Simulation summary

We ran r2SCAN+rVV10 on a-B₀.₄₄Si₀.₂₅Ge₀.₂₃P₀.₀₈O₁.₈₂ (remark: a learned potential made the glass) and found that its density is 2.571 g/cc, its elastic modulus (E) is 40.712 GPa, its average cation coordination is 3.606, its average distance between bonded atoms is 1.553 angstrom and its E_form is -2.416 eV per atom.
We ran r2SCAN+rVV10 on SbF3 [P4/nmm] and found that its average net Bader charge per Sb atom is 2.29 e and its average net Bader charge per F atom is -0.76 e.
When In₃Al₂N₂As₃ [R3m] (+1.2% (0001) biaxial strain) is calculated with PBEsol, the calculated energy gap is 0.00 eV.
When Ba₅AgZn₂ [I4/mcm] is calculated with r²SCAN, the μ_0M_s is 0.010 T and the spin polarization at the Fermi level is 11 %.
When Rb₂AgCuCl₆ [I4/mmm] is calculated with r2SCAN+U+rVV10, the largest spin magnetic moment in an atom-centered sphere is 0.32 Bohr magnetons.
When Cr(PO₄)F [C2/c] (absolute temperature 300 K) is calculated with r2SCAN+U, the lattice thermal conductivity is 7.1 W/(m·K), the lattice thermal conductivity κ_pure of isotopically pure material is 7.1 W/(m·K), the lattice thermal conductivity including grain-boundary scattering (100 nm grains) is 5.6 W/(m·K), the lattice component of thermal diffusivity is 3.0 mm²/s, the heat capacity at constant volume (C_v) is 2.38 MJ/(m³ K) and the heat-capacity-weighted anharmonic phonon linewidth as a percentage of frequency is 1.6.
When WMoSn [I4/mmm] is calculated with r²SCAN, the lowest zone-center optical phonon frequency (negative if imaginary) is 66.04 cm⁻¹.
When cubic Co₂FeGa (110)/cubic BaNbO₃ (110) is calculated with r2SCAN+rVV10, the closest atomic contact across the interface is 1.89 angstrom.
Experimentally, In0.25Ga0.75As (alloy, F-43m) has a band gap of 1.18 eV (film, strained on GaAs, optical measurement). When famatinite InGa₃As₄ (under an applied pressure of 6 GPa) is calculated with rVV10, the calculated minimum vertical band gap is 0.428 eV.
When Sr₂FeRuO₆(201̄) surface [C2/m] (terminated by half a layer of Fe over O, from the bulk band edges) is calculated with HSE06, the surface EA is 2.59 eV.
We ran r2SCAN+U on LiAc₃Mn₂O₉ [P3̄m1] and found that its hole eff. mass (ab plane) is 3.2 m_e and its m_h* (∥ c) is 3.1 m_e.
When Sr₂PuBr₆ [C2/m] is calculated with r2SCAN+rVV10, the CBM effective mass is 0.50 m_e.